Calculated properties

| formula | space group | functional | result |
|---|---|---|---|
| ZrSnSe3 | C2/m | r2SCAN+rVV10 | rigidity modulus 15.2 GPa; E-modulus 38.9 GPa; Poisson ratio (ν) 0.28; density ρ 5.12 g/cm^3; incompressibility K 27.9 GPa; universal anisotropy factor AU 1.6 |
| In2S | R-3m | r2SCAN+rVV10 | rigidity modulus 15 GPa; E-modulus 40 GPa |
| Ag2Pb2Te2S | R-3m | r2SCAN+rVV10 | rigidity modulus 21 GPa; E-modulus 56 GPa |
| Ni21In2P6 | Fm-3m | DFT (r2SCAN) | rigidity modulus 60.6 GPa; E-modulus 165 GPa; Poisson ratio (ν) 0.36; density ρ 8.23 g/cm^3; incompressibility K 203 GPa; universal anisotropy factor AU 0.01 |
| MnCo3Ge2 | P-3m1 | DFT (r2SCAN) | rigidity modulus 66 GPa |
| Ca2TaMoO6 | P2_1/m | DFT (r2SCAN) | rigidity modulus 87 GPa; E-modulus 223 GPa |
| Sb6O7(SO4)2 | Ccc2 | DFT (r2SCAN) | rigidity modulus 23.9 GPa; E-modulus 60.1 GPa; Poisson ratio (ν) 0.26; density ρ 5.04 g/cm^3; incompressibility K 41.4 GPa; universal anisotropy factor AU 0.43 |
| rock-salt YAs | Fm-3m | DFT (r2SCAN) | rigidity modulus 57 GPa; E-modulus 140 GPa |